Calculated properties

[r²SCAN+rVV10] tetragonal Cs2AuO2 in I4/mmm, no. 139: field gradient Vzz (Cs) = 5.67 ×10²¹ V/m², quadrupole coupling size (Cs) = 0.470 MHz
[DFT-r2SCAN] Mg2CdZn2Te5 in I-4m2: density = 4.83 g/cm³, energy above competing phases = 15 meV/atom, cohesive energy = 2.63 eV/atom